DFT results

YGaTe3 in Ama2; r2SCAN+rVV10; hole mass (along a) 0.17 m_e; hole mass (along c) 0.88 m_e; hole mass (along b) 1.6 m_e
Mg3(PO4)2·8H2O in C2/c; r2SCAN+rVV10; hole mass (at 5° from a) 13 m_e; hole mass (at 5° from the normal to the ab plane) 31 m_e
C15H18N4O3 in P21; r2SCAN+rVV10; hole mass (along b) 6.1 m_e; hole mass (at 3° from [101]) 9.6 m_e; hole mass (at 14° from [10−1]) 25 m_e
BaVO2(PO4) in P21/c; r2SCAN meta-GGA; hole mass (at 41° from the normal to the ab plane) 2.9 m_e; hole mass (along b) 6.8 m_e; hole mass (at 41° from a) 8.0 m_e
C6H6CdCl2N4 in P21/c; r2SCAN+rVV10; hole mass (at 3° from a) 10 m_e; hole mass (at 3° from the normal to the ab plane) 34 m_e
Cs4US4 in I-42m; r2SCAN+rVV10; hole mass (in the ab plane) 21 m_e
CsLaZnSe3 in Cmcm; r2SCAN+rVV10; hole mass (along a) 0.44 m_e; hole mass (along b) 4.1 m_e; hole mass (along c) 16 m_e
La2CoPtO6 in R-3; r2SCAN+U; hole mass (in the ab plane) 2.3 m_e; hole mass (along c) 2.9 m_e
Na2MnF5 in P21/c; r2SCAN+U; hole mass (along a) 5.5 m_e
Fr2BaP2O6 in R-3m; r2SCAN meta-GGA; hole mass (in the ab plane) 2.7 m_e; hole mass (along c) 1.8 m_e
NbTe3O9 in Cc; r2SCAN meta-GGA; hole mass (at 2° from the normal to the ab plane) 1.8 m_e; hole mass (at 2° from a) 3.7 m_e; hole mass (along b) 6.2 m_e
cadmium tetraiodomercurate(II) in P-4m2; r2SCAN+rVV10; hole mass (in the ab plane) 1.1 m_e; hole mass (along c) 1.9 m_e
UH8C14O6 in C2/m; r2SCAN+rVV10; hole mass (along b) 2.5 m_e; hole mass (at 15° from [10−1]) 4.3 m_e; hole mass (at 15° from [101]) 12 m_e
RbK2AlAs2 in Ibam; r2SCAN+rVV10; hole mass (along c) 0.67 m_e; hole mass (along a) 0.73 m_e; hole mass (along b) 9.2 m_e
Li2FeCr(PO4)2 in P21/m; r2SCAN+U; hole mass (along b) 7.8 m_e; hole mass (at 2° from a) 48 m_e
Sr6Cu3P5 in P42mc; r2SCAN+rVV10; hole mass (in the ab plane) 9.7 m_e; hole mass (along c) 4.9 m_e